Simulation summary

Zr4CuAs (zirconium copper arsenide) (P4/mcc); r2SCAN meta-GGA; energy above the ground-state hull 65 meV/atom; cohesive energy Ec 5.47 eV/atom; DOS at EF 0.74 per eV per atom; Sommerfeld parameter γ from the bare DOS at EF 10.50 mJ/(mol K²); crystallographic density Dx 7.13 g/cc
BaCaSn4 (F-43m); r2SCAN meta-GGA; energy above the ground-state hull 175 meV/atom; cohesive energy Ec 3.31 eV/atom; DOS at EF 0.17 per eV per atom; Sommerfeld parameter γ from the bare DOS at EF 2.34 mJ/(mol K²); crystallographic density Dx 5.89 g/cc; formation energy with SOC -0.446 eV/atom
intermetallic CaRhIn (Pnma); r2SCAN meta-GGA; energy above the ground-state hull 0.0 meV/atom; cohesive energy Ec 3.92 eV/atom; DOS at EF 0.51 per eV per atom; Sommerfeld parameter γ from the bare DOS at EF 3.57 mJ/(mol K²); crystallographic density Dx 6.55 g/cc
Y2AgAu3 (P-3m1); r2SCAN meta-GGA; energy above the ground-state hull 58 meV/atom; cohesive energy Ec 4.29 eV/atom; DOS at EF 0.54 per eV per atom; Sommerfeld parameter γ from the bare DOS at EF 7.68 mJ/(mol K²); crystallographic density Dx 11.41 g/cc; formation energy with SOC -0.742 eV/atom
intermetallic Ba2PtAu2 (C2/m); r2SCAN meta-GGA; energy above the ground-state hull 40 meV/atom; cohesive energy Ec 4.13 eV/atom; DOS at EF 0.39 per eV per atom; Sommerfeld parameter γ from the bare DOS at EF 4.65 mJ/(mol K²); crystallographic density Dx 9.59 g/cc; formation energy with SOC -0.779 eV/atom
Ni9PdSb2 (nickel palladium antimonide) (P4/mmm); r2SCAN meta-GGA; energy above the ground-state hull 86 meV/atom; cohesive energy Ec 4.29 eV/atom; DOS at EF 0.79 per eV per atom; Sommerfeld parameter γ from the bare DOS at EF 22.2 mJ/(mol K²); crystallographic density Dx 9.88 g/cc; formation energy with SOC -0.032 eV/atom
La3Mg2Au2Si4 (Immm); r2SCAN meta-GGA; energy above the ground-state hull 25 meV/atom; cohesive energy Ec 4.47 eV/atom; DOS at EF 0.40 per eV per atom; Sommerfeld parameter γ from the bare DOS at EF 10.3 mJ/(mol K²); crystallographic density Dx 6.49 g/cc; formation energy with SOC -0.788 eV/atom
Ca16Fe5Ti11O47 (calcium iron titanium oxide) (P1); r²SCAN+U; energy above the ground-state hull 28 meV/atom; DOS at EF 0.05 per eV per atom; Sommerfeld parameter γ from the bare DOS at EF 10.3 mJ/(mol K²); crystallographic density Dx 4.09 g/cc
In2GaSnSe6 (C2/c); r²SCAN+rVV10; energy above the ground-state hull 102 meV/atom; cohesive energy Ec 3.33 eV/atom; DOS at EF 0.17 per eV per atom; Sommerfeld parameter γ from the bare DOS at EF 3.9 mJ/(mol K²); crystallographic density Dx 5.44 g/cc; formation energy with SOC -0.525 eV/atom
UNi5Ge3 (Pnma); r2SCAN meta-GGA; energy above the ground-state hull 10 meV/atom; cohesive energy Ec 4.88 eV/atom; DOS at EF 0.70 per eV per atom; Sommerfeld parameter γ from the bare DOS at EF 14.85 mJ/(mol K²); crystallographic density Dx 9.98 g/cc; formation energy with SOC -0.400 eV/atom
CaLaZn2 (Fm-3m); r2SCAN meta-GGA; energy above the ground-state hull 0.0 meV/atom; cohesive energy Ec 2.56 eV/atom; DOS at EF 0.75 per eV per atom; Sommerfeld parameter γ from the bare DOS at EF 7.08 mJ/(mol K²); crystallographic density Dx 5.06 g/cc
intermetallic LaPtIn5 (P4/mmm); r2SCAN meta-GGA; energy above the ground-state hull 0.0 meV/atom; cohesive energy Ec 3.70 eV/atom; DOS at EF 0.40 per eV per atom; Sommerfeld parameter γ from the bare DOS at EF 6.65 mJ/(mol K²); crystallographic density Dx 8.74 g/cc; formation energy with SOC -0.607 eV/atom
intermetallic AgAu4ZnAl2 (R-3m); r2SCAN meta-GGA; energy above the ground-state hull 50 meV/atom; cohesive energy Ec 3.39 eV/atom; DOS at EF 0.22 per eV per atom; Sommerfeld parameter γ from the bare DOS at EF 4.24 mJ/(mol K²); crystallographic density Dx 12.96 g/cc; formation energy with SOC -0.253 eV/atom
Cr2MnGeN (Pmm2); r2SCAN meta-GGA; energy above the ground-state hull 79 meV/atom; cohesive energy Ec 4.10 eV/atom; DOS at EF 0.42 per eV per atom; Sommerfeld parameter γ from the bare DOS at EF 4.90 mJ/(mol K²); crystallographic density Dx 6.38 g/cc
Cu5Si2Te7 (C2); r²SCAN+rVV10; energy above the ground-state hull 2 meV/atom; cohesive energy Ec 3.53 eV/atom; DOS at EF 0.32 per eV per atom; Sommerfeld parameter γ from the bare DOS at EF 10.6 mJ/(mol K²); crystallographic density Dx 5.92 g/cc; formation energy with SOC -0.105 eV/atom
intermetallic SrIr4Ga6 (P-6m2); r2SCAN meta-GGA; energy above the ground-state hull 67 meV/atom; cohesive energy Ec 4.82 eV/atom; DOS at EF 0.31 per eV per atom; Sommerfeld parameter γ from the bare DOS at EF 8.0 mJ/(mol K²); crystallographic density Dx 11.43 g/cc; formation energy with SOC -0.505 eV/atom
MnFeSi (manganese iron silicide) (P3m1); r2SCAN meta-GGA; energy above the ground-state hull 133 meV/atom; cohesive energy Ec 4.41 eV/atom; DOS at EF 0.32 per eV per atom; Sommerfeld parameter γ from the bare DOS at EF 2.28 mJ/(mol K²); crystallographic density Dx 7.21 g/cc
intermetallic Pd2AuSn4 (C2/m); r2SCAN meta-GGA; energy above the ground-state hull 49 meV/atom; cohesive energy Ec 3.81 eV/atom; DOS at EF 0.34 per eV per atom; Sommerfeld parameter γ from the bare DOS at EF 5.67 mJ/(mol K²); crystallographic density Dx 9.48 g/cc; formation energy with SOC -0.286 eV/atom
intermetallic Ba2CuZnSn2 (P-6m2); r2SCAN meta-GGA; energy above the ground-state hull 66 meV/atom; cohesive energy Ec 3.20 eV/atom; DOS at EF 0.37 per eV per atom; Sommerfeld parameter γ from the bare DOS at EF 5.16 mJ/(mol K²); crystallographic density Dx 5.71 g/cc; formation energy with SOC -0.541 eV/atom
intermetallic Sc5Co2RhIn2 (P4/mbm); r2SCAN meta-GGA; energy above the ground-state hull 136 meV/atom; cohesive energy Ec 4.43 eV/atom; DOS at EF 0.45 per eV per atom; Sommerfeld parameter γ from the bare DOS at EF 10.7 mJ/(mol K²); crystallographic density Dx 5.96 g/cc
intermetallic LaPd7Bi2 (I4/mmm); r2SCAN meta-GGA; energy above the ground-state hull 90 meV/atom; cohesive energy Ec 4.13 eV/atom; DOS at EF 0.34 per eV per atom; Sommerfeld parameter γ from the bare DOS at EF 8.0 mJ/(mol K²); crystallographic density Dx 10.79 g/cc; formation energy with SOC -0.374 eV/atom
intermetallic ZrRhPdSn (F-43m); r2SCAN meta-GGA; energy above the ground-state hull 68 meV/atom; cohesive energy Ec 5.38 eV/atom; DOS at EF 0.63 per eV per atom; Sommerfeld parameter γ from the bare DOS at EF 5.96 mJ/(mol K²); crystallographic density Dx 9.95 g/cc; formation energy with SOC -0.751 eV/atom
Pd6AgZn5 (Immm); r2SCAN meta-GGA; energy above the ground-state hull 6 meV/atom; cohesive energy Ec 3.42 eV/atom; DOS at EF 0.21 per eV per atom; Sommerfeld parameter γ from the bare DOS at EF 5.9 mJ/(mol K²); crystallographic density Dx 10.4 g/cc
La3CoIn (Pm-3m); r2SCAN meta-GGA; energy above the ground-state hull 38 meV/atom; cohesive energy Ec 4.08 eV/atom; DOS at EF 0.82 per eV per atom; Sommerfeld parameter γ from the bare DOS at EF 9.65 mJ/(mol K²); crystallographic density Dx 6.58 g/cc